First-principles data

[r²SCAN] cubic magnesium chromium selenide (MgCr₂Se₄) (Fd3̄m): cell volume V (Z = 8) = 1231 Å³
[TM] AlVO4 (Cmcm): unit cell volume = 257.4 Å³, number of formula units Z = 4, volume per atom = 10.73 Å³
[GGA-PBEsol] matlockite-type SrFBr (P4/nmm): unit cell volume = 127.6 Å³, number of atoms in the cell = 6
[GGA-PBEsol] Ag3Si (P63/mmc): cell volume V = 128.9 Å³, number of formula units Z = 2, volume per atom = 16.12 Å³
[GGA-PBEsol] monoclinic hafnium vanadium nitride (HfV₂N₃) (P2₁/m): cell volume V = 114.8 Å³, number of formula units Z = 2, volume per atom = 9.566 Å³
[GGA-PBEsol] V4O5 (I4/m) (remark: doubtful): cell volume = 168.1 Å³, number of atoms in the cell = 18, volume per atom = 9.339 Å³
[r²SCAN+rVV10] cubic TiCu₅ intermetallic (F4̄3m): unit cell volume (Z = 4) = 296.5 Å³
[GGA-PBEsol] tetragonal BaCa₃Pd intermetallic (I4mm): volume of the unit cell = 377.3 Å³, number of atoms in the cell = 10
[GGA-PBE] Cd7Ge (P4/mmm): volume of the conventional unit cell (Z = 1) = 182.6 Å³
[GGA-PBE] monoclinic sodium chromium sulfide (NaCr₂S₄) (P2/m): unit cell volume = 140.3 Å³, number of atoms in the cell = 7
[r²SCAN] hexagonal scandium germanide (Sc₂Ge) (P6₃/mmc): volume of the conventional unit cell = 117.3 Å³, number of atoms in the cell = 6
[r²SCAN] AcCd (Pm-3m): unit cell volume = 67.62 Å³, number of formula units Z = 1
[rev-vdW-DF2] orthorhombic CIN (Pmmn): unit-cell volume (Z = 2) = 155.9 Å³
[PET-MAD-S 1.6 (machine-learned potential)] orthorhombic Ru₇Ir intermetallic (Cmm2): volume of the unit cell = 217.8 Å³, number of atoms in the cell = 16, volume per atom = 13.61 Å³
[GGA-PBEsol] TiSnSe4O12 (P-1): volume of the unit cell = 259.9 Å³, number of formula units Z = 1
[LDA] KB3O5 (P21/c): cell volume = 1242 Å³, number of formula units Z = 12, volume per atom = 11.50 Å³
[r²SCAN+rVV10] trigonal Ta₃Al₃Bi₄ intermetallic (P3m1): unit cell volume = 1863 Å³, number of atoms in the cell = 80
[r²SCAN+U] triclinic praseodymium europium titanium oxide (PrEuTiO₄) (P1̄): cell volume = 394.8 Å³, number of formula units Z = 4
[GGA-PBE] ilmenite nickel titanate (R3̄): unit-cell volume (hexagonal axes) = 306.6 Å³, number of atoms in the cell = 30, volume per atom = 10.22 Å³
[r²SCAN+D3] HgF (I4/mmm): unit-cell volume = 144.5 Å³, number of atoms in the cell = 8
[PET-OMAD-S (machine-learned potential)] Ga2Al3Sb5 (C2): volume of the unit cell = 577.8 Å³, number of atoms in the cell = 20
[LDA] LaCu2Si2 (Fmmm): unit cell volume = 323.2 Å³, number of atoms in the cell = 20
[SevenNet-0+D3(BJ) (machine-learned potential)] orthorhombic In₆GaPAs₆ (Imm2): cell volume = 759.2 Å³, number of atoms in the cell = 28
[r²SCAN] hexagonal WRh₃ intermetallic (P6₃/mmc): conventional cell volume (Z = 2) = 112.3 Å³
[HSE] orthorhombic TiWMoCo intermetallic (Imm2) (remark: doubtful: the cells may be in different spin or electronic states, so their differences needn't come from the stated change): unit cell volume (8 atoms) = 118.9 Å³
[r²SCAN+rVV10] tetragonal RuSn₂ intermetallic (I4/mcm): conventional cell volume (12 atoms) = 232.2 Å³, volume per atom = 19.35 Å³
[GGA-PBEsol] orthorhombic lanthanum ruthenium carbide (La₂RuC) (Immm): unit cell volume (8 atoms) = 204.7 Å³
[LDA] tetragonal calcium mercury arsenide (CaHg₂As₂) (I4/mmm) (remark: doubtful: it relaxed to a cell whose proportions differ from the given one's by over 8%): volume of the unit cell = 228.5 Å³, number of formula units Z = 2
[r²SCAN+U] trigonal VTeCl₆ (P3̄1m): volume of the conventional unit cell = 234.3 Å³, number of atoms in the cell = 8
[GGA-PBEsol] trigonal HfZr₃Si₂C₆ (P3m1): volume of the unit cell = 169.1 Å³, number of formula units Z = 1
[r²SCAN] monoclinic BaAu₂Zn₃ intermetallic (C2/m): cell volume = 522.0 Å³, number of formula units Z = 4, volume per atom = 21.75 Å³
[r²SCAN] tetragonal tantalum germanide (Ta₅Ge) (P4̄m2): cell volume (24 atoms) = 420.0 Å³